Simulation summary

We ran DFT (r2SCAN) on NaCrTe2 [P6_3/mmc] and found that its max. AM spin splitting is 0.08 eV and its energy by which the lowest altermagnetic ordering is favored over its best non-AM competitor is 0.9 meV per magnetic atom.